First-principles data

crystal  symmetry  case  method  result
Na2LiAlP2  Cmce  -  DFT-r2SCAN  vib. entropy (50 K) 9.0 J/(mol K); vib. entropy (100 K) 39.6 J/(mol K); vib. entropy (200 K) 103.8 J/(mol K); vib. entropy (298 K) 153.0 J/(mol K); vib. entropy (600 K) 250.8 J/(mol K); vib. entropy (1000 K) 325.2 J/(mol K)
NbAu  P4/mmm  -1% biaxial strain in the (001) plane  PBEsol+DMFT  Sommerfeld coefficient γ 5.234 mJ/(mol K²)